{"formula": "SnVAsO6", "sg": "P312", "xc": "SOGGA", "remark": "not the ground state", "unit cell volume [Å³]": 95.03, "number of atoms in the cell": 9, "volume per atom [Å³]": 10.56}